* CoNi2Al8 (space group P-1): DFT-PBEsol (remark: doubtful: it relaxed to a cell whose proportions differ from the given one's by over 8%) volume of the unit cell (Z = 1) 162.3 Å³
* Fe2CoPt3 (space group P2/m): PET-OMat-S (machine-learned potential) volume of the conventional unit cell (Z = 1) 83.05 Å³, volume per atom 13.84 Å³
* B32 AlLi: DFT (r2SCAN) unit cell volume 256.9 Å³, number of formula units Z 8
* zirconium osmium platinum antimonide (Zr₂OsPtSb₂) (space group P2₁/m): DFT (r2SCAN) volume of the conventional unit cell 234.6 Å³, number of atoms in the cell 12, volume per atom 19.55 Å³
* intermetallic PtNi₂ (space group Cmcm): DFT (r2SCAN) conventional cell volume 147.5 Å³, number of formula units Z 4, volume per atom 12.29 Å³
* ruthenium palladium platinum germanide (RuPdPt₂Ge₄) (space group Pm): DFT-PBE unit cell volume (Z = 1) 133.0 Å³, volume per atom 16.63 Å³
* Cu5In (space group P2/m): MACE-MPA-0 (machine-learned potential) volume of the unit cell (6 atoms) 81.54 Å³
* Ag₆BrClO₂ (space group Cmmm): DFT (r2SCAN) (remark: doubtful) conventional cell volume 364.4 Å³, number of atoms in the cell 20